DFT results

crystal  symmetry  method  remark  result
NaBeP  P4/nmm, no. 129  r²SCAN+rVV10  -  cell volume V (6 atoms) 93.42 Å³; volume per atom 15.57 Å³
Cd3Ga3Bi3SeS2  Cm  GGA-PBEsol  -  cell volume V (24 atoms) 688.1 Å³
HfSi5Ge6  P3m1, no. 156  GGA-PBEsol  -  cell volume V 269.0 Å³; number of formula units Z 1
Ti4PtAl5  P4/mmm, no. 123  r²SCAN  -  cell volume V 157.4 Å³; number of formula units Z 1
NaTcO(AsO4)  C2/c, no. 15  HSE  -  cell volume V 393.6 Å³; number of formula units Z 4
BaCaAuBi  F-43m, no. 216  r²SCAN+rVV10  -  cell volume V (16 atoms) 501.0 Å³
ordered In0.25Ga0.75P0.25As0.5Sb0.25  P1, no. 1  r²SCAN  -  cell volume V 199.0 Å³; number of atoms in the cell 8; volume per atom 24.88 Å³
CdPb2SeTe2  I-4m2, no. 119  r²SCAN  -  cell volume V (Z = 2) 491.1 Å³; volume per atom 40.92 Å³
Si4GeSn3  P3m1  N12  -  cell volume V 200.4 Å³; number of formula units Z 1; volume per atom 25.06 Å³
Co3ZnSi5  P3m1  GFN1-xTB (tight binding)  -  cell volume V (Z = 1) 125.9 Å³
CaLaNb2O6  R32, no. 155  MS-PBEl  -  cell volume V (hexagonal axes) 389.3 Å³; number of formula units Z 3
ErPrCo17  R3m, no. 160  GGA-PBE  -  cell volume V (hexagonal axes, 57 atoms) 727.9 Å³
Zr6ReSb2  P-62m, no. 189  r²SCAN  -  cell volume V 197.8 Å³; number of atoms in the cell 9
HfAg3C  Pm-3m, no. 221  GGA-PBEsol  -  cell volume V 79.17 Å³; number of formula units Z 1
TiFe2Zn  Fm-3m  r²SCAN  -  cell volume V (Z = 4) 213.9 Å³
Nd2CoO4  Fmmm  GGA-PBEsol  not the ground state  cell volume V 337.7 Å³; number of atoms in the cell 28; volume per atom 12.06 Å³
MgAg2SnS4  P-42m, no. 111  PET-OMAD-S (machine-learned potential)  -  cell volume V 185.5 Å³; number of formula units Z 1; volume per atom 23.19 Å³
PbHgSSe  Pmm2  MACE-MPA-0 (machine-learned potential)  -  cell volume V 111.8 Å³; number of atoms in the cell 4
Ni7Pd2  P-62m, no. 189  PET-OMat-S (machine-learned potential)  -  cell volume V 108.7 Å³; number of atoms in the cell 9
Sn2Bi2S5  Cm  AM05  -  cell volume V (Z = 2) 472.1 Å³
Na2Ta4O11  R-3c  BLYP  -  cell volume V (hexagonal axes) 1292 Å³; number of formula units Z 6
Al5PAs3Sb  Imm2  r²SCAN  -  cell volume V 471.9 Å³; number of formula units Z 2
Ba2ZrPbO6  P4/mmm, no. 123  SevenNet-0 (machine-learned potential)  -  cell volume V (Z = 1) 159.3 Å³
Ag3TeS  P21/c, no. 14  r²SCAN+rVV10  -  cell volume V (Z = 4) 424.2 Å³